Calculated properties

Cd2CuZnO4 (P-42m) | LDA+U (remark: another spin order may be lower) | net moment per formula unit 1.02 μB